{"compound": "Ni2FePdO6", "space_group": "R3", "method": "r²SCAN+U", "vibrational entropy (50 K) [J/(mol K)]": 6, "vibrational entropy (100 K) [J/(mol K)]": 31, "vibrational entropy (200 K) [J/(mol K)]": 103, "vibrational entropy (298 K) [J/(mol K)]": 171, "vibrational entropy (600 K) [J/(mol K)]": 322, "vibrational entropy (1000 K) [J/(mol K)]": 443}